DFT results

Crystal, Symmetry, Functional, Result
intermetallic NaPd2Zn3, "P6/mmm, hexagonal", DFT-r2SCAN, volume of the unit cell (Z = 1) 102.3 Å³
Zn3P2 (zinc phosphide), "Pn-3m, cubic", PET-OMat-S (machine-learned potential), volume of the unit cell (10 atoms) 186.9 Å³
TaNbW2O8, Cmmm, DFT (LDA), volume of the unit cell 268.9 Å³; number of formula units Z 2
Ag2ZnSiSe4, "I-4, tetragonal", r²SCANh, volume of the unit cell (Z = 2) 385.4 Å³